Q: What does r2SCAN+rVV10 give for amorphous (Al2O3)0.419(La2O3)0.291(BaO)0.291 (remark: a learned potential made the glass)?
A: The constant-volume specific heat (harmonic approximation, 100 K) is 0.193 J/g·K, the constant-volume specific heat (harmonic approximation, 150 K) is 0.276 J/g·K, the constant-volume specific heat (harmonic approximation, 200 K) is 0.340 J/g·K, the constant-volume specific heat (harmonic approximation, 250 K) is 0.388 J/g·K, the constant-volume specific heat (harmonic approximation, 300 K) is 0.424 J/g·K and the constant-volume specific heat (harmonic approximation, 400 K) is 0.472 J/g·K.

Task: estimate the DFT (r2SCAN) result for BiGaSnO5 in C2/c.
Answer: average net Bader charge per Bi atom 2.02 e, average net Bader charge per Ga atom 1.93 e, average net Bader charge per Sn atom 2.61 e and average net Bader charge per O atom -1.31 e